Computed values

formula  space group  case  theory  remark  result
silver titanium phosphate  #167  -  r2SCAN shifted to the HSE06 gap  -  real part of the refractive index at 589 nm with the electric field perpendicular to c 1.89; index of refraction along c at a wavelength of 589 nm 1.95
SbB₃O₆  #5  -  the RPA on formation and cohesion (on r2SCAN's orbitals)  -  formation energy from exact exchange plus RPA correlation (EXX+RPA) -2.31 eV atom⁻¹; cohesive energy E_coh from ACFDT-RPA 5.74 eV atom⁻¹
CrW₄Ta₅  #123  -  DFT (r2SCAN)  -  Cr-site μ_spin magnitude (incl. SOC) 1.06 μB; net spin moment μ_S from a spin-orbit calculation 0.76 μB per formula unit
Fe₄NbTi  #164  -  DFT (PBEsol)  -  formation energy per atom -0.25 eV atom⁻¹
Pd₃Sb  #139  -  DFT (r2SCAN)  -  ρ 11.28 g/cm3; cohesive energy 4.08 eV atom⁻¹; DOS at the Fermi level 0.655 per eV per atom
PaAcS₄  #123  -  hybrid DFT (HSE06)  -  calculated band gap E_g 1.33 eV
Pt₃YAs  #107  -  DFT (r2SCAN)  -  mean atomic volume 18.3 Å³ per atom
cubic platinum(100)/triclinic HZO(101) [baddeleyite (-101)] interface  -  -  r2SCAN+rVV10  this method failed a lab check: work of separation  work of separation (WoS) 1.63 J/m2
ZnMgTlBO₃Br₂  #146  -  hybrid DFT (HSE06)  without LO-TO splitting  highest-frequency Γ mode without LO–TO splitting 1282 cm^-1
ZnPd₆La₂  #164  -  DFT (r2SCAN)  -  400–700 nm absorption cross section per volume of a sphere in water in the small-particle limit 14 μm²/μm³; 700–1350 nm absorption cross section per volume of a sphere in water in the small-particle limit 4.8 μm²/μm³
ZnMgPoTe  #9  -  SCAN  -  calculated band gap E_g 1.32 eV
Ba3Al2Sn2  Immm  -  PBEsol + SOC  -  maximum phonon energy 46 meV
GaPt₆Ca₂B  #166  -  DFT (r2SCAN)  -  ε″ (interband, 3 eV) 12; ε″ (interband, 5 eV) 5.6
Ga₂MnMg₆  #8  -  DFT (r2SCAN)  -  elastic constant C11 78.5 GPa; elastic constant C12 30.2 GPa; elastic constant C13 34.7 GPa; elastic constant C22 92.7 GPa; elastic constant C23 28.3 GPa; elastic constant C33 73.0 GPa
Ag₂CaSi₂  #139  -  rSCAN  -  density of electronic states g(E) within roughly 0.2 eV on either side of the Fermi level 0.267 states/eV per atom
TmHo₂Rb₃Te₆  #12  -  r2SCAN+rVV10  4f levels left out  energy above the convex hull 0.0 meV per atom; ρ 5.83 g/cm3
CsSr2AtO6  R3  -  DFT (r2SCAN)  -  mean atomic volume 18.9 Å³ per atom
VSi  P213  -  DFT (r2SCAN)  -  modulus of elasticity in shear 85 GPa; Young's modulus 223 GPa
Nb2MnNi9  P4/mmm  -  DFT (r2SCAN)  -  Mn NQCC (absolute value) 2.43 MHz; highest ν_NQR(Mn) 0.728 MHz
Ga4AsP3  P-43m  holes  PBEsol on HSE06 bands + SOC  -  total density-of-states effective mass at 300 K 0.75 m0; band-edge effective density of states at T = 300 K 1.6 ×10¹⁹ per cm³; modeled Seebeck coefficient at a carrier concentration of 1 × 10¹⁸ cm⁻³ and 300 K 410 μV K⁻¹; PF_max (model, 300 K) 23 μW/(cm K²); optical permittivity ε_opt 9.80; static dielectric constant ε_0 11.8
FeV₂B₂  #71  -  DFT (r2SCAN)  -  product of resistivity and electron mean free path along the least favourable axis 13.1 ×10⁻¹⁶ Ω m²; degree of transport spin polarisation 7 %
3R-molybdenum(IV) telluride  -  Moᵢ center  r2SCAN+rVV10 with HSE06 band edges  further charges may be stable  number of singly occupied orbitals in the +2 charge state 0.00; number of singly occupied orbitals in the +1 charge state 1; number of singly occupied orbitals in the 0 charge state 0.00
SrNiGe  P213  -  DFT (r2SCAN)  -  modulus of elasticity in shear 28.2 GPa; Young's modulus 74.6 GPa; Poisson's ratio ν 0.32; ρ 5.58 g/cm3; hydrostatic bulk modulus 69.9 GPa; A^U 0.24
Pt₅Co₄Fe  #47  -  DFT (r2SCAN)  -  principal EFG component V_zz at the Fe site -1.55 ×10²¹ V/m²